First-principles data

NaLuAs2O7 [C2], on the lattice of NaScAs2O7
functional: HSE06+BSE
remark: doubtful
binding energy of the lowest direct exciton: 0.790 eV
energy of the lowest bright exciton: 5.082 eV
refractive index at 589 nm with excitons: 1.838

monoclinic Ba2ScNpS6 [No. 14]
functional: r2SCAN+rVV10
energy above hull: 41 meV/atom
cohesive energy: 5.32 eV/atom
density: 4.85 g/cm³
formation energy with spin-orbit coupling: -2.126 eV/atom

rhombohedral Ca2Y2Au3 [No. 166]
functional: r2SCAN
states at Fermi level with spin-orbit coupling: 0.67 per eV per atom

Na2Mn3PuS6 [C2/m]
functional: r2SCAN
electron density of states mass: 6.8 m_e
effective density of conduction states at 300 K: 4.5e+20 per cm³
distance to the next conduction band of its spin: 0.20 eV
hole mass: 2.3 m_e
hole density of states mass: 4.8 m_e
effective density of valence states at 300 K: 2.6e+20 per cm³

trigonal Mg2TaN2 [No. 164]
functional: vdW-DF-cx
energy given off on taking up solid Mg: 0.00 eV per Mg atom

tetragonal KNbO3 [No. 99], ε_[001] = -2%, uniaxial
functional: PBEsol
energy relative to the unstrained cell: 2.474 meV/atom
uniaxial stress, positive in tension: -3.367 GPa

monoclinic YPd3Si2 [No. 12]
functional: r2SCAN
mean Bader basin volume (Y): 15.0 Å³
mean Bader basin volume (Pd): 18.6 Å³
mean Bader basin volume (Si): 14.5 Å³

Ba2RhAu3In4 [P-4m2]
functional: r2SCAN
resistivity times mean free path along worst axis: 40.5 ×10⁻¹⁶ Ω m²

trigonal Ag2Ga3 [No. 164]
functional: r2SCAN
electrons per atom (filled shells, Ag 4d): 9.7
band centre from the Fermi level (filled shells, Ag 4d): -5.74 eV
electrons per atom (filled shells, Ga 4s): 1.3
band centre from the Fermi level (filled shells, Ga 4s): -6.12 eV
electrons per atom (filled shells, Ga 4p): 2.1
band centre from the Fermi level (filled shells, Ga 4p): -3.73 eV

trigonal Ta3V2W4 [No. 164]
functional: r2SCAN
shear modulus: 57.9 GPa
Young's modulus: 161 GPa
Poisson ratio: 0.39
density: 16 g/cm³
hydrostatic bulk modulus: 241 GPa
universal anisotropy index: 0.78

triclinic Na4GeO4 [No. 2]
functional: r2SCAN shifted to the HSE06 gap
refractive index at long wavelengths: 1.59
electronic permittivity: 2.52
refractive index at 589 nm: 1.61
birefringence at long wavelengths: 0.008
birefringence at 589 nm: 0.008
Abbe number: 37

calcium ferrite-type CaAl2O4 [No. 62], element: O
functional: r2SCAN, initial state alone
mean initial-state estimate of the O 1s binding energy: 526.10 eV
range of the initial-state estimates of O 1s over the sites: 0.55 eV

monoclinic K2SrCu2Cl6 [No. 12]
functional: r2SCAN+rVV10
calculated least direct gap: 2.71 eV

trigonal SnPb3Ge4 [No. 156]
functional: PET-MAD-S 1.6 (machine-learned potential)
lowest optical phonon at the zone centre (negative if imaginary): 18.89 cm⁻¹

cubic LiSrLaTeO6 [No. 216]
functional: r2SCAN
quadrupole coupling size (O): 4.88 MHz
highest NQR line (O): 1.41 MHz

orthorhombic ThRuAl [No. 62]
functional: r2SCAN
formation energy: -0.68 eV per atom

monoclinic Ga2HfBr4Cl2 [No. 12]
functional: r2SCAN+rVV10
quadrupole coupling size (Hf): 1068 MHz
highest NQR line (Hf): 228 MHz
field gradient Vzz (Br): -10.9 ×10²¹ V/m²
field gradient's asymmetry (Br): 0.60
quadrupole coupling size (Br): 81.6 MHz
highest NQR line (Br): 43.2 MHz

orthorhombic AgInSeTe [No. 24]
functional: PBEsol
lowest optical phonon at the zone centre (negative if imaginary): 27.31 cm⁻¹

Nb5MoRu2 [I4/mmm]
functional: r2SCAN
states at the Fermi level per eV per atom of its element (Nb 4d): 0.45
states at the Fermi level per eV per atom of its element (Mo 4d): 0.70
states at the Fermi level per eV per atom of its element (Ru 4d): 0.42

Zr2Ni3 [Fdd2]
functional: r2SCAN
bulk modulus: 157 GPa

monoclinic SrCaPd2Ga [No. 5], 1/1 SL
functional: PET-OMat-S (machine-learned potential)
shear modulus (Hill average): 20.86 GPa
Young's modulus (Hill average): 55.12 GPa
highest zone-centre vibration of the computed cell: 216.9 cm⁻¹
Poisson's ratio (Hill average): 0.321
longitudinal speed of sound in a polycrystal: 3.696 km/s
transverse speed of sound in a polycrystal: 1.898 km/s

BaSr4Be2TiN6 [P4/nmm]
functional: PBEsol
volume: 16.6 Å³ per atom

orthorhombic Cu2AgGa [No. 59]
functional: r2SCAN
resistivity times mean free path along worst axis: 10.7 ×10⁻¹⁶ Ω m²

PtSb on 6H-SiC(000-1)
functional: r2SCAN with HSE06 band edges
remark: this method failed its lab check
electron barrier: 0.84 eV
hole barrier: 2.07 eV